## HfSi$_{2}$GeO$_{8}$ (No. 35)
r2SCAN results
total (electronic + ionic) dielectric constant: 26.1

## AgMn(SeO$_{4}$)$_{2}$ (No. 12)
r2SCAN results
⟨V$_{Bader}$⟩(Ag): 19.0 Å^3
⟨V$_{Bader}$⟩(Mn): 7.8 Å^3
⟨V$_{Bader}$⟩(Se): 8.4 Å^3
⟨V$_{Bader}$⟩(O): 14.6 Å^3

## CoAl$_{2}$O$_{4}$ spinel
a learned potential, quasi-harmonic to first order, on a structure that the potential relaxed and DFT didn't results
thermal expansion coefficient along the c axis at room temperature from a machine-learned potential: 5.2 ppm/K
measured: linear thermal expansion coefficient = 8.52 10⁻⁶/K (spinel)

## La$_{2}$Mg$_{4}$RhIr intermetallic (No. 38)
r2SCAN results
C$_{abs}$/V of a small sphere in water (400–700 nm): 17 μm²/μm³
C$_{abs}$/V of a small sphere in water (700–1350 nm): 6.3 μm²/μm³

## NiAs-type TiSe (P63/mmc)
r2SCAN+rVV10 results
density of states within about 0.2 eV of the Fermi energy: 0.595 states/eV per atom
⟨v$_{F}$⟩: 2.444 10⁵ m/s

## cubic Fe (110)/bct Pa (110)
r2SCAN+rVV10 results
work of separation: 4.24 J/m2
shortest film–substrate distance: 2.57 Å
contact potential: 1.37 eV

## nickel zinc germanide (Ni$_{8}$ZnGe$_{2}$) (No. 12)
r2SCAN results
E$_{form}$: -0.14 eV/atom

## NiPt intermetallic (No. 139)
r2SCAN results
Drude plasma frequency: 5.48 eV
RMS Fermi velocity: 4.27 ×10⁵ m/s
electrical resistivity times electron MFP: 8.01 ×10⁻¹⁶ Ω m²
minimum plasma energy ħω_p: 4.79 eV
maximum plasma frequency: 5.79 eV
ρλ product along the best axis: 7.42 ×10⁻¹⁶ Ω m²

## zinc vanadium oxide (Zn$_{2}$V$_{3}$O$_{8}$) (No. 1)
r2SCAN+U and HSE06 results
maximum squared thickness-shear coupling factor: 3.5 %
maximum e$_{31}$,f: 0.96 C/m2
max. energy harvesting FoM: 3.8 GPa

## L10-ordered MnIr, neutral missing iridium atom (v$_{\mathrm{Ir}}$), Ir-rich
r2SCAN results
formation energy of the unrelaxed defect: 2.64 eV
net magnetic moment change Δμ: 0.0 Bohr magnetons

## Ni$_{3}$Pt$_{2}$Au intermetallic (No. 123)
r2SCAN results
reflectivity at 450 nm: 60 %
reflectivity at 550 nm: 67 %
reflectivity at 633 nm: 71 %
reflectivity at 650 nm: 71 %

## SrMoON$_{2}$ (No. 1)
HSE06 results
calculated minimum direct band gap: 1.75 eV
calculated E$_{g}$^SOC: 1.74 eV

## Y$_{3}$Fe$_{2}$Ru$_{4}$ intermetallic (No. 2)
r2SCAN results
saturation magnetisation μ_0M_s: 0.45 T
spin polarization at the Fermi level: -15 %

## Ba3Se2S (P-3m1)
r2SCAN+rVV10 results
elastic constant C$_{11}$: 73.2 GPa
elastic constant C$_{12}$: 23.1 GPa
elastic constant C$_{13}$: 31.3 GPa
elastic constant C$_{33}$: 64.8 GPa
elastic constant C$_{44}$: 33.6 GPa
elastic constant C$_{14}$: 11.8 GPa

## MgCdZnO3 (R3m)
evGW0@PBEsol results
calculated E$_{g}$^dir: 1.870 eV

## Pb3(IO3)2Cl4 (C2/c)
r2SCAN results
electron occupation of the 6s subshell per lead atom: 2.0
Pb 6s-band center vs. VBM (occupied states): -5.31 eV
electron occupation of the 6p subshell per lead atom: 0.9
Pb 6p-band center vs. VBM (occupied states): -2.60 eV
electron occupation of the 5p subshell per iodine atom: 2.3
I 5p-band center vs. VBM (occupied states): -5.12 eV

## barium gallium niobium oxide (Ba$_{2}$GaNbO$_{6}$) (No. 225)
r2SCAN results
cell volume per atom: 13.1 Å³/atom

## GeClF$_{3}$ (No. 36), at 4 GPa
PBE0 results
calculated E$_{g}$^dir: 6.955 eV

## Pd$_{2}$CuIn intermetallic (No. 139)
r2SCAN results
average Pd Bader charge: -0.44 e
average Cu Bader charge: 0.15 e
average In Bader charge: 0.73 e

## Mg$_{2}$SnPbPAs$_{3}$ (No. 1)
r2SCAN results
lowest optical phonon frequency at Γ (imaginary shown as negative): 59.71 cm^-1

## copper zinc gallium sulfide (CuZn$_{2}$GaS$_{4}$) (No. 121)
r2SCAN+rVV10 results
magnetic moment per atom: 0.00 μB per atom

## rubidium thallium bromide (RbTl$_{2}$Br$_{4}$) (No. 10)
r2SCAN+rVV10 results
density-of-states mass of conduction electrons: 2.6 m_0
effective conduction band density of states (300 K): 1e+20 cm⁻³
spacing of the two lowest conduction bands in the spin channel of the CBM: 2.97 eV
hole effective mass m$_{h}$*: 2.1 m_0
valence band DOS mass: 7.3 m_0
effective density of states at the valence band edge at room temperature: 4.9e+20 cm⁻³

## CrCl$_{3}$·6H$_{2}$O (No. 15)
HSE06 results
calculated minimum direct band gap: 4.57 eV

## calcium tin fluoride (Ca$_{3}$SnF$_{2}$) (No. 63)
PBEsol results
lowest optical phonon frequency at Γ (imaginary shown as negative): 47.52 cm^-1

## calcium iridium boride (CaIrB) (No. 64)
r2SCAN results
volumetric mass density: 7.49 g/cc

## HfZrIr$_{2}$Sn$_{2}$ intermetallic (No. 31)
LDA results
density of states within about 0.4 eV of the Fermi energy: 0.496 states/eV per atom

## potassium nickel fluoride (K$_{2}$Ni$_{3}$F$_{8}$) (No. 12)
r2SCAN+U results
electron effective mass along b: 11 m_0
conduction-band effective mass along c: 14 m_0

## SnTe (Pnma), +1.8% shear strain between [010] and [001]
r2SCAN+rVV10 results
calculated bandgap: 0.30 eV
measured: unstrained SnTe (Fm-3m): band gap = 0.3 eV (0 K)

## Hf$_{2}$IrAu$_{3}$ intermetallic (No. 99)
r2SCAN results
ρλ along the worst axis: 39.0 ×10⁻¹⁶ Ω m²

## CuIn$_{2}$AsTe$_{2}$ (No. 119)
r2SCAN+rVV10 results
phonon free energy at 50 K: 22 meV/atom
phonon free energy at 100 K: 16 meV/atom
phonon free energy at 200 K: -10 meV/atom
phonon free energy at 298 K: -48 meV/atom
phonon free energy at 600 K: -207 meV/atom
phonon free energy at 1000 K: -479 meV/atom

## zirconium nickel silicide (ZrNiSi$_{3}$) (No. 65)
r2SCAN results
elastic constant C$_{11}$: 272 GPa
elastic constant C$_{12}$: 109 GPa
elastic constant C$_{13}$: 70.2 GPa
elastic constant C$_{22}$: 367 GPa
elastic constant C$_{23}$: 92.5 GPa
elastic constant C$_{33}$: 256 GPa

## Ca$_{2}$Cu$_{2}$Ga intermetallic (No. 15)
r2SCAN results
calculated bandgap: 0.00 eV